RbBrF6 (R-3) / DFT (PBEsol) / cell volume (hexagonal axes, Z = 3) 391.1 Å³ / volume per atom 16.30 Å³
SrMgO2 (P4/mmm) / rigid-ion Morse (force field) / cell volume 55.93 Å³ / number of atoms in the cell 4 / volume per atom 13.98 Å³
PdTe2 (P-3m1) / r²SCAN+rVV10 / cell volume 73.38 Å³ / number of atoms in the cell 3
Mg3(BO3)2 (Pnnm) / PBE0 / cell volume (Z = 2) 204.2 Å³
Sc6As5Te (P63/mmc) / r2SCAN meta-GGA / cell volume (24 atoms) 510.7 Å³
Pb3TeO6 (Cmcm) / rev-vdW-DF2 / cell volume 824.1 Å³ / number of atoms in the cell 40
Mg8Ga3 (P-1) / r2SCAN meta-GGA / cell volume (22 atoms) 444.0 Å³ / volume per atom 20.18 Å³
Ba3BiAs (Cmcm) / r²SCAN+rVV10 / cell volume (Z = 4) 869.8 Å³
HgICl (I212121) / r²SCAN+rVV10 / cell volume 410.4 Å³ / number of atoms in the cell 12
Sr2RuCuZn6 (C2/m) / PET-MAD-S 1.6 (machine-learned potential) / cell volume 408.8 Å³ / number of formula units Z 2 / volume per atom 20.44 Å³
chalcopyrite CuGaS2 / r2SCAN meta-GGA / cell volume (Z = 4) 300.8 Å³
Cd2Hf3O8 (C2/m) / DFT (PBEsol) / cell volume 358.0 Å³ / number of formula units Z 2
vacancy-ordered double perovskite Cs2SnI6 / DFT (PBEsol) / cell volume 1544 Å³ / number of formula units Z 4 / volume per atom 42.88 Å³
CaZnGe2O6 (P4/mmm) / DFT (PBEsol) / cell volume 102.1 Å³ / number of atoms in the cell 10 / volume per atom 10.21 Å³
L12 FePd3 (Pm-3m) / HSE06 hybrid DFT / cell volume (4 atoms) 58.07 Å³
InGaAsSb (Pmm2) / PET-MAD-S 1.6 (machine-learned potential) / cell volume (4 atoms) 114.4 Å³ / volume per atom 28.61 Å³
BaMg2Bi2 (Fmmm) / PET-OMAD-S (machine-learned potential) / cell volume 631.0 Å³ / number of atoms in the cell 20
Sr5Al5Si3H2 (R3m) / DFT (PBEsol) / cell volume (hexagonal axes, Z = 3) 1047 Å³
La4Sn2Sb (I-42d) / r2SCAN meta-GGA / cell volume (28 atoms) 943.0 Å³ / volume per atom 33.68 Å³
CaCu2O2 (I41/amd) / HSE06 hybrid DFT / cell volume 266.2 Å³ / number of formula units Z 4
GaSeCl (P3m1) / HSE06+D3 / cell volume (3 atoms) 76.02 Å³
Co2CrSi (Fm-3m) / r2SCAN meta-GGA / cell volume (16 atoms) 174.6 Å³
WPt2Cu (Cmmm) / SevenNet-l3i5 (machine-learned potential) (remark: doubtful: it relaxed to a cell whose proportions differ from the given one's by over 8%) / cell volume (Z = 2) 118.7 Å³ / volume per atom 14.84 Å³
Zr3Co2Ga3 (P-62m) / PET-OMat-S (machine-learned potential) / cell volume 135.3 Å³ / number of formula units Z 1 / volume per atom 16.92 Å³